| formula | space group | case | functional | result | experiment |
|---|---|---|---|---|---|
| wurtzite AlN | P63mc | at 4 GPa | PBE | lowest Γ-point phonon frequency excluding acoustic modes (imaginary reported as negative) 237.1 cm-1 | - |
| alpha-Pt2Si | - | under biaxial strain of +3% in the (001) plane, other dimensions fixed | r2SCAN | lowest Γ-point phonon frequency excluding acoustic modes (imaginary reported as negative) 125.7 cm-1 | - |
| cubic Ni3Si | Pm-3m | [111] axis strained uniaxially by +1.6% | LDA | lowest Γ-point phonon frequency excluding acoustic modes (imaginary reported as negative) 202.3 cm-1 | - |
| cubic Sc3YN | Pm-3m | - | PBEsol | lowest Γ-point phonon frequency excluding acoustic modes (imaginary reported as negative) 164.6 cm-1 | - |
| cubic BAs | F-43m | -1.5% uniaxial strain along [110] | PBEsol | lowest Γ-point phonon frequency excluding acoustic modes (imaginary reported as negative) 692.3 cm-1; average lattice thermal conductivity at 300 K 1181 W/(m K); isotropic average of the lattice thermal conductivity tensor at 300 K in the absence of isotopic disorder 1348 W/(m K) | unstrained BAs (zincblende, F-43m): thermal conductivity 1300 W/(m K) (single crystal, 298 K) |
| trigonal HfW2MoN4 | P-3m1 | - | MACE-MPA-0 (machine-learned potential) | lowest Γ-point phonon frequency excluding acoustic modes (imaginary reported as negative) 72.89 cm-1 | - |
| rhombohedral ScAl2GaN4 | R-3m | - | PET-OMat-S (machine-learned potential) | lowest Γ-point phonon frequency excluding acoustic modes (imaginary reported as negative) 117.2 cm-1; average lattice thermal conductivity at 300 K 8.212 W/(m K); κL perpendicular to c at 300 K 9.902 W/(m K); lattice contribution to the c-axis thermal conductivity at 300 K 4.832 W/(m K); isotropic average of the lattice thermal conductivity tensor at 300 K in the absence of isotopic disorder 8.230 W/(m K) | - |
| Li8PbO6 | R-3 | - | PBEsol | lowest Γ-point phonon frequency excluding acoustic modes (imaginary reported as negative) 173.3 cm-1; average lattice thermal conductivity at 300 K 3.624 W/(m K); κL perpendicular to c at 300 K 3.550 W/(m K); lattice contribution to the c-axis thermal conductivity at 300 K 3.773 W/(m K); isotropic average of the lattice thermal conductivity tensor at 300 K in the absence of isotopic disorder 3.629 W/(m K) | - |
| Na3As-type Na3Sb | - | - | PBEsol | lowest Γ-point phonon frequency excluding acoustic modes (imaginary reported as negative) 46.05 cm-1 | - |
| tetragonal Mg3STe2 | I-4m2 | - | PBEsol+D3 | lowest Γ-point phonon frequency excluding acoustic modes (imaginary reported as negative) 45.76 cm-1 | - |
| beta-InSe | P6_3/mmc | under biaxial strain of +1.5% in the (0001) plane, other dimensions fixed | MACE-MPA-0+D3(BJ) (machine-learned potential) | lowest Γ-point phonon frequency excluding acoustic modes (imaginary reported as negative) 16.62 cm-1 | - |
| tetragonal Mg2BiNbN4 | I-4m2 | - | PET-OMat-S (machine-learned potential) | lowest Γ-point phonon frequency excluding acoustic modes (imaginary reported as negative) -254.3 cm-1 | - |
| D022-TiGa3 | I4/mmm | - | PBEsol | lowest Γ-point phonon frequency excluding acoustic modes (imaginary reported as negative) 111.6 cm-1; ab-plane electron-phonon resistivity at 300 K 11.35 μΩ-cm; c-axis electron-phonon resistivity at 300 K 12.60 μΩ-cm; dimensionless electron–phonon coupling λel-ph 0.211; electron mean free path at 300 K 12.83 nm | - |
| cubic LiCaPb2 | F-43m | keeping the LiCaIn2 lattice | PBEsol | lowest Γ-point phonon frequency excluding acoustic modes (imaginary reported as negative) 91.56 cm-1 | - |
| rock salt YS | Fm-3m | [110] axis strained uniaxially by +2% | r2SCAN | lowest Γ-point phonon frequency excluding acoustic modes (imaginary reported as negative) 283.9 cm-1; dimensionless electron–phonon coupling λel-ph 0.760; electron mean free path at 300 K 3.929 nm | - |
| tetragonal NbRuN | P4/nmm | - | PBEsol | lowest Γ-point phonon frequency excluding acoustic modes (imaginary reported as negative) 96.95 cm-1 | - |
| FeSi-type RuSi | P2_13 | [111] axis strained uniaxially by +1.5% | PBE | lowest Γ-point phonon frequency excluding acoustic modes (imaginary reported as negative) 158.0 cm-1 | - |
| rhombohedral perovskite KNbO3 | - | pressure: 4 GPa | PBEsol | lowest Γ-point phonon frequency excluding acoustic modes (imaginary reported as negative) 165.4 cm-1; average lattice thermal conductivity at 300 K 9.401 W/(m K); κL perpendicular to c at 300 K 9.347 W/(m K); lattice contribution to the c-axis thermal conductivity at 300 K 9.509 W/(m K); isotropic average of the lattice thermal conductivity tensor at 300 K in the absence of isotopic disorder 9.457 W/(m K) | KNbO3 (orthorhombic, Amm2) at ambient pressure: thermal conductivity 4 W/(m K) |
| MgZnO2 | P-6m2 | -1% uniaxial strain along [1-100] | PET-OMat-S (machine-learned potential) | lowest Γ-point phonon frequency excluding acoustic modes (imaginary reported as negative) 192.3 cm-1 | - |
| geikielite (MgTiO3) | R-3 | - | PBEsol | lowest Γ-point phonon frequency excluding acoustic modes (imaginary reported as negative) 223.8 cm-1; average lattice thermal conductivity at 300 K 11.15 W/(m K); κL perpendicular to c at 300 K 11.47 W/(m K); lattice contribution to the c-axis thermal conductivity at 300 K 10.49 W/(m K); isotropic average of the lattice thermal conductivity tensor at 300 K in the absence of isotopic disorder 11.25 W/(m K) | thermal conductivity 6.7 W/(m K) (ceramic, 298 K, 1.7% porosity) |
| CaAl2S4 | I-4 | - | PBEsol | lowest Γ-point phonon frequency excluding acoustic modes (imaginary reported as negative) 113.7 cm-1; mean clamped-ion dielectric constant 5.071; isotropically averaged refractive index n(λ → ∞) 2.252; Δn (ne − no) -0.075 | - |
| hcp Ag | P6_3/mmc | under biaxial strain of +1% in the (0001) plane, other dimensions fixed | EAM (force field) | lowest Γ-point phonon frequency excluding acoustic modes (imaginary reported as negative) 77.39 cm-1 | - |
| tetragonal RbS2 | I4/mmm | - | PBEsol | lowest Γ-point phonon frequency excluding acoustic modes (imaginary reported as negative) 111.1 cm-1 | - |
| orthorhombic K2PtSeS | Pmmm | under biaxial strain of -2.4% in the (001) plane, other dimensions fixed | PET-OMat-S (machine-learned potential) | lowest Γ-point phonon frequency excluding acoustic modes (imaginary reported as negative) 33.68 cm-1 | - |